compound	symmetry	system	theory	remark	result
NaLiSO4	I-4	on the lattice of NaLiSeO4	HSE06	-	lowest q = 0 optical phonon frequency ν$_{opt}$ (minus sign if imaginary) 117.4 1/cm
titanium oxyfluoride	C222$_{1}$	-	r²SCAN	-	atomic volume 12.4 Å^3/atom
Hf$_{3}$Ti intermetallic	P6$_{3}$/mmc	-	r²SCAN	-	atomic volume 21.1 Å^3/atom
zinc cobalt chloride ZnCoCl$_{4}$	C222$_{1}$	-	r²SCAN+U+rVV10 shifted to the HSE06 gap	-	n$_{∞}$ 1.76; high-frequency dielectric constant 3.08; n at 589 nm 1.79; optical anisotropy Δn in the long-wavelength limit 0.018; refractive-index anisotropy at 589 nm 0.018; Abbe number V$_{d}$ 37
Cd(CH$_{4}$N$_{2}$S)$_{2}$(SCN)$_{2}$·2H$_{2}$O	P$\bar{1}$	-	r²SCAN+rVV10	-	vibrational free energy F$_{vib}$ at T = 50 K 186 meV/atom; vibrational free energy F$_{vib}$ at T = 100 K 184 meV/atom; vibrational free energy F$_{vib}$ at T = 200 K 175 meV/atom; vibrational free energy F$_{vib}$ at T = 298 K 160 meV/atom; vibrational free energy F$_{vib}$ at T = 600 K 92 meV/atom; vibrational free energy F$_{vib}$ at T = 1000 K -41 meV/atom
ZrSnTe4	P2/m	-	rev-vdW-DF2	doubtful	mean density of states in a window of roughly ±0.2 eV centred on E$_{F}$ 0.538 states/eV per atom
SrLaPS	R3m	-	r²SCAN+rVV10	-	band-gap shift per unit pressure -39.6 meV/GPa; calculated slope of E$_{g}$ versus the natural logarithm of volume 2.46 eV; calculated volume deformation potential of the minimum direct band gap 2.60 eV; bulk modulus 62.1 GPa
SrYCoO4	I4mm	-	HSE06	-	high-frequency dielectric constant 4.80; real part of the refractive index 2.19; birefringence Δn 0.019; sub-bandgap reflectance 0.139; electronic part of the polarisability (α$_{el}$) 11.1 Å³ per formula unit
C$_{6}$H$_{10}$N$_{3}$O$_{6}$PZn	P$\bar{1}$	electrons as charge carriers	r²SCAN with spin–orbit coupling	The electrons are so heavy that they may hop rather than move in bands, which the calculation assumes	thermoelectric power (TEP) at 900 K with doping of 1e+18 per cubic centimetre -786 μV/K; thermoelectric power (TEP) at 900 K with doping of 1e+19 per cubic centimetre -588 μV/K; thermoelectric power (TEP) at 900 K with doping of 1e+20 per cubic centimetre -389 μV/K; thermoelectric power (TEP) at 900 K with doping of 1e+21 per cubic centimetre -190 μV/K
ScNiIn$_{2}$ intermetallic	Cmcm	-	r²SCAN	-	E$_{f}$ -0.45 eV atom⁻¹
strontium bismuth selenide Sr$_{2}$Bi$_{2}$Se$_{5}$	P$\bar{3}$m1	-	AFQMC on cohesion (against r²SCAN)	-	AFQMC correction to E$_{coh}$ 0.05 eV atom⁻¹
Zr$_{3}$Co$_{34}$Ga$_{33}$ intermetallic	P4/m	-	r²SCAN	-	D$_{calc}$ 8.94 g/cc; formation energy ΔE$_{cp}$ relative to the most competing phases 49 meV/atom; atomization energy per atom 4.07 eV atom⁻¹; DOS at the Fermi level 0.29 per eV per atom
neodymium osmium hydride NdOsH$_{5}$	Cmcm	-	r²SCAN	-	atomic volume 9.4 Å^3/atom
potassium platinum hydride K$_{3}$PtH$_{5}$	P4/mbm	p-type conduction	r²SCAN with spin–orbit coupling	-	maximum PF/τ at 300 K 3.4 ×10¹⁰ W/(m K² s); maximum PF/τ at 600 K 5.2 ×10¹⁰ W/(m K² s); maximum PF/τ at 900 K 7.0 ×10¹⁰ W/(m K² s)
europium ytterbium niobium oxide Eu$_{2}$YbNbO$_{6}$	P2$_{1}$/c	-	r²SCAN	-	Eu local moment 6.53 μB; Yb local moment -0.56 μB; Nb local moment 0.05 μB
ScSeS	P$\bar{1}$	-	r²SCAN	-	second-order elastic constant C$_{11}$ 98.2 GPa; second-order elastic constant C$_{12}$ 25.6 GPa; second-order elastic constant C$_{13}$ 38.1 GPa; second-order elastic constant C$_{22}$ 131 GPa; second-order elastic constant C$_{23}$ 30.4 GPa; second-order elastic constant C$_{33}$ 110 GPa
yttrium magnesium indium telluride Y$_{3}$MgIn$_{3}$Te$_{8}$	R$\bar{3}$m	-	r²SCAN+rVV10	-	absorption cross section per particle volume (C$_{abs}$/V) for a small sphere immersed in water, 400 to 700 nm 5.9 μm²/μm³; absorption cross section per particle volume (C$_{abs}$/V) for a small sphere immersed in water, 700 to 1350 nm 4.0 μm²/μm³
ZrCu2Ga	Fm-3m	(110) surface, 4.3 Å film	rev-vdW-DF2	-	mean density of states in a window of roughly ±0.2 eV centred on E$_{F}$ 0.787 states/eV per atom
LaYNb	P4/nmm	-	r²SCAN	-	nearest-neighbour Nb–Nb distance 2.79 Å; NN Y–Nb separation 3.22 Å; nearest-neighbour La–La distance 3.59 Å
TiCaP2O8	#12	neutral P self-interstitial (P(i)), 36-atom cell	r²SCAN	-	total spin magnetic moment of the cell 1 μB; largest atomic spin magnetic moment 0.571 μB
Nb3Mn8Si	P3m1	-	r²SCAN	-	D(E$_{F}$) 0.75 per eV per atom
perovskite gadolinium scandate	-	-	r²SCANh	-	calculated band gap 5.85 eV
tantalum vanadium oxide Ta$_{9}$VO$_{25}$	I$\bar{4}$	Ti on the Ta site (Ti$_{Ta}$), Wyckoff position 8g (0.12, 0.68, 1.0), chemical potential limit giving the lowest defect formation energy	r²SCAN with HSE06 band edges	-	E$_{form}$ at the VBM (q = -1) 2.78 eV
A15 Ti3Ir	Pm-3n	-	r²SCAN+D3(BJ)-ATM	-	E$_{f}$ -0.62 eV atom⁻¹
strontium metaborate	P2$_{1}$/c	-	r²SCAN	-	static dielectric constant κ 8.4
CaLaPt$_{2}$Zn$_{2}$ intermetallic	P$\bar{3}$m1	-	r²SCAN	-	D(E$_{F}$) 0.62 per eV per atom
ScF$_{3}$(110) (Pm$\bar{3}$m) grown on Si(100) (Fd$\bar{3}$m), coincidence cell 4	-	-	r²SCAN+rVV10	-	work of separation W$_{sep}$ 0.911 J/m2; shortest interatomic distance across the interface 1.72 Å; interface dipole Δ 0.370 eV
Ag5GeVO7	P21	-	r²SCAN	-	atomic volume 14.6 Å^3/atom
zinc palladium oxide Zn$_{4}$PdO$_{5}$	P4$_{2}$/mmc	-	DD-r²SCANH with spin-orbit coupling	-	calculated band gap 2.21 eV
barium terbium sulfide BaTb$_{2}$S$_{4}$	Pnma	S vacancy (V$_{S}$), 4c site (0.48, 0.25, 0.28), most favorable growth conditions for this defect	r²SCAN+rVV10 with HSE06 band edges	further charges may be stable	formation energy with the Fermi level at midgap -0.18 eV
Cu2MgSiTe3S	Cm	Li on Mg's site, in the growth that favours it most	r²SCAN+rVV10 with HSE06 band edges	-	formation energy with the Fermi level at midgap -0.43 eV
alpha-iron orthosilicate	-	-	HSEsol	-	elastic constant C$_{33}$ 285 GPa; elastic constant C$_{44}$ 49.5 GPa; elastic constant C$_{66}$ 30.2 GPa